[PBEsol] InGaSTe (space group Pmn21): cell volume V = 200.4 Å³, number of formula units Z = 2
[PBEsol] SrCrF6 (space group R-3m): cell volume (hexagonal axes) = 297.6 Å³, number of atoms in the cell = 24, volume per atom = 12.40 Å³